compound & symmetry & functional & result \\
\hline
Co3U & R-3m & GGA-PBEsol & volume of the conventional unit cell (hexagonal axes, Z = 9) 455.9 Å³ \\
LiW & Pmma & DFT-LDA & volume of the conventional unit cell (4 atoms) 60.06 Å³ \\
tetragonal BiOI & P4/nmm & GGA-PBE & volume of the conventional unit cell (6 atoms) 168.9 Å³; volume per atom 28.15 Å³ \\
Pd3AuCu4Sn4 & I4mm & r²SCAN & volume of the conventional unit cell (24 atoms) 410.7 Å³ \\